First-principles data

r²SCAN run on Al2Sm2SrO7 (space group I4/mmm) finished: unit-cell volume (24 atoms) = 274.3 Å³
LDA run on Ba6ZrSnO2 (space group P4/mmm) finished: unit-cell volume (Z = 1) = 307.9 Å³